{"compound": "tetragonal Ti3Co2Ga", "space_group": "P4/mmm, tetragonal", "method": "DFT-r2SCAN", "total spin moment [μB/formula unit]": 2.86}